Calculated properties

| formula | space group | system | theory | remark | result |
|---|---|---|---|---|---|
| Rb$_2$SrV$_4$O$_{12}$ | P4/nbm, #125 | - | r²SCAN | - | average frequency weighted by the Rb partial VDOS 74 cm⁻¹; average frequency weighted by the Sr partial VDOS 127 cm⁻¹; average frequency weighted by the V partial VDOS 411 cm⁻¹; average frequency weighted by the O partial VDOS 413 cm⁻¹ |
| stannic fluoride | I4$_1$/a, #88 | - | HSE | - | computed E$_g$ (direct) 5.74 eV; computed fundamental gap including spin–orbit effects 5.74 eV; computed SOC-corrected minimum direct gap 5.74 eV |
| CaMg$_{30}$CoO$_{32}$ | P4/mmm, #123 | - | r²SCAN+U | - | energy above the ground-state hull 17 meV/atom; ρ$_{calc}$ 3.67 g/cm3 |
| TlCoCl$_4$ | P$\bar{1}$, #2 | - | r²SCAN+U+rVV10 | - | absolute local spin moment on Co including SOC 2.83 Bohr magnetons; absolute local spin moment on Cl including SOC 0.16 Bohr magnetons |
| amorphous Ge$_{27}$As$_{23}$Se$_{31}$S$_{19}$ (at.%) | - | - | r²SCAN+rVV10 | a learned potential made the glass; its conductivities tend to be high | Cahill minimum lattice thermal conductivity at 300 K 0.32 W/(m K); Cahill minimum lattice thermal conductivity κ$_{min}$ at high temperature 0.33 W/(m K); longitudinal sound velocity 2.59 km s⁻¹; S-wave velocity 1.42 km s⁻¹ |
| Ta$_4$N$_5$(100) (I4/m)/RbSmSe$_2$(11$\bar{2}$0) (R$\bar{3}$m) interface | - | - | r²SCAN+rVV10 | - | closest atomic contact across the interface 2.37 Å; interface dipole Δ 0.886 eV |
| TbHg(111) (Pm$\bar{3}$m)/In$_6$WO$_{12}$(0001) (R$\bar{3}$) interface | - | - | r²SCAN+rVV10 | this method failed a lab check: work of separation | work of interfacial separation 2.42 J/m² |
| Ti$_2$Nb$_5$Mo$_4$ | C2/m, #12 | - | r²SCAN | - | density of states at the Fermi level 1.08 per eV per atom |
| Zn$_5$CdS$_2$Se$_4$ | P1, #1 | - | GGA-PBEsol | - | frequency of the lowest Γ-point optical mode (negative values denote imaginary frequencies) 50.63 cm⁻¹ |
| Mg$_{14}$ZnCoO$_{16}$ | Pmmm, #47 | - | r²SCAN+U | without LO-TO splitting | highest Γ-point phonon frequency 628 cm⁻¹ |
| PtTe2 | P-3m1 | at 300 K | r²SCAN+rVV10 | - | third-order force as a percentage of the second-order force for classical thermal displacements 18; percent 4-phonon contribution to τ⁻¹ of heat-carrying phonons 7; Wigner coherence term as a percentage of total κ$_L$ 0.00 |
| leiteite (zinc metaarsenite) | - | $\mathrm{Zn_{As}}$ center, atomic position 4e: 0.01, 0.73, 0.09 | HSE | further charges may be stable | (0/−) defect level above the top of the valence band 0.96 eV; (0/−) defect level below the bottom of the conduction band 3.88 eV |
| Ni3InH | Pm-3m | gap: HSE06 | Meep, on r²SCAN | - | mask-induced best-focus difference between two pitches 5.8 nm; dense-line contrast of the mask 97.7 % |
| Rb2RhF5 | P4/mmm | - | r²SCAN | - | energy above the ground-state hull 27 meV/atom; cohesive energy E$_c$ 3.89 eV/atom; ρ$_{calc}$ 4.01 g/cm3 |
| BiSbS$_3$ | Pnma, #62 | non-spin-polarized | r²SCAN+rVV10 | - | computed bandgap 1.34 eV |
| EuFeTeO$_6$ | P$\bar{3}$1c, #163 | - | r²SCAN+U | - | net magnetization 1.10 T |
| HgGaI$_4$ | P$\bar{1}$, #2 | - | rVV10 | - | formation enthalpy -0.72 eV/atom |
| PtP$_4$F$_{12}$ | I$\bar{4}$3m, #217 | - | HSE | - | computed bandgap 6.40 eV |
| Pt7Cu | Fm-3m | - | PBEsol + SOC | - | resistivity ρ at 300 K 12.0 μΩ·cm |
| BaIr$_2$Ge$_2$ | I4/mmm, #139 | - | r²SCAN | metallic, and in good metals electrons carry most of the heat | ratio of bulk to shear moduli (K/G) 1.55; longitudinal speed of sound 3.73 km s⁻¹; speed of sound (transverse waves) 2.20 km s⁻¹; v$_m$ 2.43 km s⁻¹; θ$_{Debye}$ 261 K; minimum lattice thermal conductivity κ$_{min}$ 0.59 W/(m K) |
| TaNi3 | P21/m | - | BEEF-vdW | - | formation enthalpy -0.34 eV/atom |
| Al$_7$N$_2$P$_5$ | R3m, #160 | - | SevenNet-l3i5 (machine-learned potential) | - | Voigt–Reuss–Hill shear modulus 36.89 GPa; aggregate Young's modulus Y (VRH) 97.80 GPa; elastic constant C$_{11}$ 135.6 GPa; elastic constant C$_{12}$ 79.27 GPa; elastic constant C$_{13}$ 53.48 GPa; elastic constant C$_{33}$ 202.0 GPa |
| Ca4MnO5 | I4/m | - | r²SCAN+U | - | ⟨V$_{Bader}$⟩(Ca) 11.3 Å^3; ⟨V$_{Bader}$⟩(Mn) 11.1 Å^3; ⟨V$_{Bader}$⟩(O) 15.1 Å^3 |
| Sc$_2$Rh$_3$Ga$_2$ | C2/m, #12 | - | r²SCAN | - | Ga 4p orbital occupancy per atom 2.2; centre of gravity of the occupied Ga 4p states with respect to the Fermi energy -3.39 eV |